[r²SCAN, from the Fermi surface] cubic Cu2ZnGe (Fm-3m, No. 225): mean plasma frequency = 7.12 eV
[r²SCAN] Rb2SrTa2O7 (I4/mmm): electron mass (in the ab plane) = 0.32 m_e
[r²SCAN] Sc7GaN8 (P4/mmm), on the lattice of Sc7InN8: calculated band gap = 0.48 eV
[HSE06 with spin–orbit coupling] triclinic PbC12N4H10Cl2 (P-1, No. 2), conduction-band electrons: Seebeck coefficient at 300 K (doping 1e+18 per cm³) = -625 μV/K, Seebeck coefficient at 300 K (doping 1e+19 per cm³) = -427 μV/K, Seebeck coefficient at 300 K (doping 1e+20 per cm³) = -232 μV/K, Seebeck coefficient at 300 K (doping 1e+21 per cm³) = -58 μV/K
[r²SCAN] monoclinic RbHSO4 (Pc, No. 7): calculated least direct gap = 6.28 eV
[r²SCAN] tetragonal BaCu2F8 (I-4, No. 82): energy above hull = 63 meV/atom, cohesive energy = 3.86 eV/atom, density = 4.36 g/cm³
[PBEsol] HfCuAg (I4mm): energy of formation = -0.06 eV/atom
[r²SCAN] monoclinic BaScBS4 (P21/m, No. 11): hole mass (along b) = 0.36 m_e, hole mass (at 17° from the normal to the ab plane) = 2.9 m_e, hole mass (at 17° from a) = 6.4 m_e
[r²SCAN] langbeinite-type Cs2Mg2W3O12: electrons per atom (filled shells, Cs 5p) = 6.0, band centre from the valence band top (filled shells, Cs 5p) = -6.05 eV, electrons per atom (filled shells, W 5d) = 3.2, band centre from the valence band top (filled shells, W 5d) = -3.28 eV, electrons per atom (filled shells, O 2p) = 4.9, band centre from the valence band top (filled shells, O 2p) = -1.76 eV
[r²SCAN] orthorhombic Y5Pd2Ga4 (Pbam, No. 55): plasma frequency = 2.79 eV, rms Fermi velocity = 3.40 ×10⁵ m/s, resistivity times mean free path = 23.5 ×10⁻¹⁶ Ω m², lowest plasma frequency = 1.69 eV, highest plasma frequency = 3.84 eV, resistivity times mean free path along best axis = 14.2 ×10⁻¹⁶ Ω m²
[r²SCAN] tetragonal Ta5Tc3 (P4/mmm, No. 123): nearest neighbours (Ta–Tc) = 2.74 Å
[HSE06, on the structure from r²SCAN+rVV10, of the electrons alone, at long wavelengths] orthorhombic K2Pd3S4 (Fddd, No. 70): birefringence in HSE06 = 0.399, refractive index in HSE06 = 2.434
[r²SCAN] rhombohedral Na3MoO3F3 (R3, No. 146): switching barrier upper bound = 357 meV/atom, ideal switching field upper bound = 114 MV/cm, non-polar reference's energy above the crystal = 357 meV/atom
[HSE06] trigonal HfTi2C2N (P3m1, No. 156) (remark: doubtful: it includes the strain energy of another functional's geometry): energy of formation = -1.31 eV/atom
[r²SCAN+rVV10 with HSE06 band edges] P-6m2 MoP(10-11) on R3c LiTaO3(11-20) (remark: this method failed a lab check: a barrier's change between two metals on one substrate): electron barrier = 1.14 eV, hole barrier = 4.11 eV
[r²SCAN] TiRu on AlSb(001): interface energy = 0.58 J/m²
[r²SCAN+rVV10] Ir(111)/single-layer GeSe: unrelaxed work of separation = 1.88 J/m², spacing = 2.43 Å, work function of the contact = 5.63 eV, change of vacuum level on adding the sheet = -1.25 eV
[r²SCAN+rVV10] Fm-3m Ca(110) on Imma Ca3GeO(121): shortest distance across = 2.61 Å, interface dipole = 1.31 eV
[r²SCAN+rVV10] I4/mmm TiAl3(112) on R-3c LaCuO3(10-14): work of separation = 5.03 J/m², shortest distance across = 1.77 Å, contact potential = -1.78 eV
[r²SCAN] triclinic CaB4O6F2 (P-1, No. 2): rms displacement at 298 K (Ca, a) = 0.096 Å, rms displacement at 298 K (Ca, b) = 0.091 Å, rms displacement at 298 K (Ca, c) = 0.106 Å, rms displacement at 298 K (B, a) = 0.078 Å, rms displacement at 298 K (B, b) = 0.073 Å, rms displacement at 298 K (B, c) = 0.128 Å
[r²SCAN] monoclinic Y3Mg2NbN6 (C2/m, No. 12): bulk modulus = 177 GPa
[r²SCAN+rVV10] monoclinic PoI2Br6 (C2/c, No. 15): energy of formation = -0.28 eV/atom
[r²SCAN] monoclinic Mg6IrAg3 (P21/m, No. 11), 193Ir nuclear gamma resonance (NGR) spectrum: isomer shift against Ir metal (Ir) = 0.12 mm/s
[r²SCAN+DMFT at 600 K with a fixed double counting] B2 FeRh (Pm-3m): daylight transmittance of a metal's 10 nm film by DMFT = 16 %, paramagnet's gap in DMFT's optics = 0.0 eV, weight of the conductivity under 0.5 eV by DMFT, as a share of the bands' = 52 %, absorption coefficient at 5000 nm by DMFT = 35.8 per μm, reflectance at 5000 nm by DMFT = 87 %, solar absorptance of a flat surface by DMFT = 27 %
[r²SCAN+rVV10] rhombohedral Cs5K3I8 (R-3m, No. 166): energy above hull = 38 meV/atom, cohesive energy = 2.87 eV/atom, density = 3.63 g/cm³, formation energy with spin-orbit coupling = -1.711 eV/atom
[r²SCAN+U] K2VW3O12 (C2/m): energy above hull = 35 meV/atom, density = 5.50 g/cm³
[r²SCAN with HSE06 band edges] hexagonal GaN, Ca_Ga, at the allowed chemical potentials that minimize its formation energy (remark: further charges may be stable): formation energy with Fermi level at valence band top (charge 0) = 3.21 eV, formation energy with Fermi level at valence band top (charge -1) = 3.95 eV
[r²SCAN] Nb6Mo (C2/m): interband ε2 (3 eV) = 19, interband ε2 (5 eV) = 21
[r²SCAN] ZrTa2SiC4 (P3m1), Hf substituting for Zr, 1 in 4: lattice constant a = 3.361 Å, lattice constant c = 11.13 Å, mean distance from the doped site to its 4 nearest neighbours = 2.140 Å, change in volume per atom = -0.239 %
[PBEsol] hexagonal Zr5GaSn3 (P63/mcm, No. 193): bulk modulus = 119 GPa
[r²SCAN] Zr3IrAu2Al3 (P-62m): states at Fermi level with spin-orbit coupling = 0.49 per eV per atom
[HSE06] monoclinic YAl7N8 (Cm, No. 8): calculated band gap = 4.53 eV